Simulation summary

Within HSE06, of the electrons alone, at long wavelengths, Ca2MoO4 in Pbca is found to have a birefringence of 0.147 and a refractive index of 2.132.
TiGeO4 in Pmmm was studied in r2SCAN, of the electrons alone, at long wavelengths, where its birefringence equals 0.226 and its refractive index equals 2.340.
Within r2SCAN, of the electrons alone, at long wavelengths, scheelite-type holmium orthovanadate is found to have a birefringence of 0.100 and a refractive index of 2.158.
BiIn2Te4 in I4/m was studied in HSE06, on the structure from r2SCAN+rVV10, of the electrons alone, at long wavelengths, where its birefringence equals 0.266 and its refractive index equals 3.271.